First-principles data

## Na2CuAgCo4O8 [P-1]
revPBE results
volume of the conventional unit cell (16 atoms): 163.1 Å³
volume per atom: 10.19 Å³

## C3Si [R3m]
PBE results
conventional cell volume (hexagonal axes): 98.28 Å³
number of atoms in the cell: 12

## K3YbSi2O7 [P63/mcm]
r2SCAN results
unit-cell volume: 1183 Å³
number of formula units Z: 6

## Pu2Pd2In [P4/mbm]
r2SCAN results
remark: not the ground state
unit cell volume (Z = 2): 229.7 Å³

## AsTeSe2 [P1]
r²SCAN+rVV10 results
cell volume: 261.4 Å³
number of formula units Z: 2

## HgPuO4 [P21/c]
r2SCAN results
cell volume V (12 atoms): 198.4 Å³

## Hf2Zr2TiN5 [I4mm]
r2SCAN results
unit cell volume: 228.9 Å³
number of formula units Z: 2

## HfNi2Zn [P4/mmm]
MS0 results
unit cell volume: 54.04 Å³
number of formula units Z: 1

## CsMo3Te3 [P63/m]
r²SCAN+rVV10 results
volume of the conventional unit cell (14 atoms): 409.2 Å³
volume per atom: 29.23 Å³

## SnSi7 [P-43m]
LAK results
volume of the unit cell: 177.2 Å³
number of formula units Z: 1

## Cs2TlCl5 [I4mm]
HSE06 results
unit cell volume (16 atoms): 620.5 Å³
volume per atom: 38.78 Å³

## silver oxide [R-3m]
rev-vdW-DF2 results
unit cell volume (hexagonal axes, Z = 6): 255.1 Å³
volume per atom: 14.17 Å³